When Co4Rh (I4/m, tetragonal) is calculated with HSE03, the unit cell volume is 121.2 Å³ and the number of atoms in the cell is 10.
We ran GGA-PBEsol on CuAl5 (P-3m1) and found that its unit cell volume (Z = 1) is 91.49 Å³ and its volume per atom is 15.25 Å³.